DFT results

* Ca$_4$GeN$_4$ [P2$_1$/c], point defect $\mathrm{Ge_{N}}$, 4e (0.4, 0.52, 0.61): DD-RSH-CAM (remark: further charges may be stable) acceptor level (0/−1) above E$_v$ 2.16 eV, acceptor level (0/−1) below E$_c$ 0.74 eV
* GaLu$_5$S$_9$ [P-1]: r2SCAN ΔE$_{hull}$ 0.0 meV atom⁻¹, crystal binding energy relative to isolated atoms 5.48 eV atom⁻¹, density ρ 5.71 g/cm3
* Rh$_2$SnSr$_2$ [C2/c]: r2SCAN imaginary part of the dielectric constant due to interband transitions at 0.5 eV 36, imaginary part of the dielectric constant due to interband transitions at 0.75 eV 30, imaginary part of the dielectric constant due to interband transitions at 1 eV 26, imaginary part of the dielectric constant due to interband transitions at 1.25 eV 24, imaginary part of the dielectric constant due to interband transitions at 1.5 eV 22, imaginary part of the dielectric constant due to interband transitions at 2 eV 18
* hexagonal Hf(0001) on top of tetragonal WSi$_2$(101): r²SCAN+rVV10 work of separation per unit area 4.27 J/m^2, shortest interatomic distance across the interface 2.59 Å, contact potential difference V$_{CPD}$ -0.63 eV
* AcRbSiTe$_4$ [P2$_1$/m]: r²SCAN+rVV10 ΔE$_{hull}$ 0.0 meV atom⁻¹, crystal binding energy relative to isolated atoms 3.87 eV atom⁻¹, density ρ 5.35 g/cm3, formation energy with SOC -1.078 eV atom⁻¹
* AsNiO$_6$V [P-31c]: r²SCAN+U bulk modulus divided by modulus of rigidity 2.07, speed of longitudinal sound waves 7.22 km s⁻¹, shear-wave speed c$_s$ 3.92 km s⁻¹, average acoustic velocity 4.37 km s⁻¹, Debye temperature 607 K, theoretical minimum κ$_L$ 1.8 W/m·K
* Ru$_3$ScTiZr [P4mm]: r2SCAN E$_f$ -0.73 eV atom⁻¹
* CaF$_2$ [P-62m]: r2SCAN closest Ca–F contact distance 2.26 Å
* cubic CdO2 [Pa-3], electrons: HSE06+SOC Seebeck coefficient at 300 K and a carrier concentration of 1e+18 cm⁻³ -724 μV/K, Seebeck coefficient at 300 K and a carrier concentration of 1e+19 cm⁻³ -526 μV/K, Seebeck coefficient at 300 K and a carrier concentration of 1e+20 cm⁻³ -326 μV/K, Seebeck coefficient at 300 K and a carrier concentration of 1e+21 cm⁻³ -119 μV/K
* monoclinic Pb$_2$O$_3$(100) on top of cubic Rb$_3$AuO(110): r²SCAN+rVV10 work of separation per unit area 0.48 J/m^2, shortest interatomic distance across the interface 2.78 Å
* LiMo$_2$NpO$_8$ [C2]: r²SCAN+U calculated VBM–CBM gap 1.01 eV
* OZn [P3m1], point defect $\mathrm{Ag_{Zn}}$, on 1 of 18 sublattice sites: mBJ calculated largest spacing between adjacent energy levels near the Fermi level 2.062 eV, calculated HOMO-LUMO energy gap ΔE$_{HL}$ 0.000 eV; vs lab value: undoped OZn (phase not stated): band gap = 3.4 eV (Zn-excess phosphor)